Q: What does r2SCAN+rVV10 give for Bi2 Zr1 (I4/mcm)?
A: The calculated energy band gap is 0.0 eV.